Calculated properties

orthorhombic CsMnSe$_2$ (No. 71); r2SCAN+rVV10; electron effective mass for density of states calculations 3.7 mₑ; effective density of states in the conduction band at 300 K 1.8e+20 per cm³; gap to the next-higher conduction band in the same spin channel 0.40 eV; effective mass of holes 7.3 mₑ; density of states effective mass of holes 11 mₑ; effective valence band density of states (300 K) 9.2e+20 per cm³
triclinic Ag$_3$Mg(AsO$_4$)$_2$ (No. 1); DFT-r2SCAN; electron effective mass for density of states calculations 3.0 mₑ; effective density of states in the conduction band at 300 K 1.3e+20 per cm³; gap to the next-higher conduction band in the same spin channel 2.78 eV; absolute energy difference between the majority- and minority-spin conduction band edges 1.42 eV; effective mass of holes 8.2 mₑ; density of states effective mass of holes 10 mₑ